Computed values

| formula | symmetry | theory | result |
|---|---|---|---|
| K3InF6 | P21/c | DFT-r2SCAN | unit cell volume (20 atoms) 352.8 Å³; volume per atom 17.64 Å³ |
| Li2PbSnS2Se2 | P2 | DFT-PBEsol | volume of the conventional unit cell (16 atoms) 369.8 Å³ |
| TbGeH2 | Cmcm, No. 63 | DFT-r2SCAN | cell volume V 201.9 Å³; number of formula units Z 4 |
| MnSO5H | C2/c, No. 15 | PBE+U | cell volume 376.3 Å³; number of formula units Z 4 |
| HfScSbO6 | P312, No. 149 | DFT-r2SCAN | unit cell volume (Z = 1) 109.1 Å³ |
| Mo3Nb2Ti | Cmmm, No. 65 | DFT-r2SCAN | volume of the unit cell 196.5 Å³; number of atoms in the cell 12 |
| PbBi2Ba | P4/mmm, No. 123 | r²SCAN+rVV10 | unit cell volume 133.5 Å³; number of formula units Z 1 |
| YZn2MoO6 | Pca21 | DFT-r2SCAN | unit-cell volume (40 atoms) 485.6 Å³; volume per atom 12.14 Å³ |
| Al2NiSe4 | P-3m1, No. 164 | r²SCAN+rVV10 | conventional cell volume 157.7 Å³; number of formula units Z 1 |
| zinc blende BP | F-43m, No. 216 | HSE06+D3 | unit cell volume (Z = 4) 90.16 Å³ |
| Al12Ga11Ge2As23 | P3m1, No. 156 | r²SCANh | cell volume V (Z = 1) 1092 Å³ |
| LiMnFeO4 | Cm | r²SCAN+U | unit-cell volume 276.6 Å³; number of atoms in the cell 28 |
| Ta2SiC | P4/mmm, No. 123 | PET-OMAD-S (machine-learned potential) | volume of the unit cell (Z = 1) 55.18 Å³ |
| Sn4IrRhMg2 | Amm2, No. 38 | DFT-r2SCAN | volume of the unit cell 325.8 Å³; number of atoms in the cell 16 |
| HoNdSiO4Te | Pbcm, No. 57 | DFT-r2SCAN | conventional cell volume 486.1 Å³; number of atoms in the cell 32 |
| InPd2La | R-3m, No. 166 | DFT-PBEsol | unit-cell volume (hexagonal axes) 258.5 Å³; number of atoms in the cell 12 |
| Co4Si | I4/m, No. 87 | DFT-PBEsol | unit cell volume (Z = 2) 102.5 Å³ |
| Ag3BO3 | R32, No. 155 | DFT-r2SCAN | volume of the conventional unit cell (hexagonal axes, Z = 3) 280.3 Å³ |
| Mo2BP | Amm2, No. 38 | DFT-r2SCAN | unit cell volume 197.3 Å³; number of formula units Z 4 |
| Al3PtNd | I4mm, No. 107 | DFT-r2SCAN | volume of the unit cell (Z = 2) 197.7 Å³; volume per atom 19.77 Å³ |
| Ga4CoCsSb2 | P4/mmm, No. 123 | DFT-r2SCAN | volume of the conventional unit cell (8 atoms) 194.0 Å³ |
| C3Si | P-4m2, No. 115 | DFT (LDA) | unit-cell volume (Z = 1) 31.24 Å³; volume per atom 7.810 Å³ |
| NiBaF4 | Cmc2_1, No. 36 | PBE+U | unit cell volume (24 atoms) 370.6 Å³ |
| InPdBa | C2/m, No. 12 | DFT-r2SCAN | volume of the unit cell 352.3 Å³; number of atoms in the cell 12 |